Computed values

formula  symmetry  system  functional  energy of the lowest conduction band near the k-point (0.37, 0, 0.44) above the valence-band top [eV]
GeTe0.756Se0.244  R3m  substitutionally disordered alloy  HSE06  0.98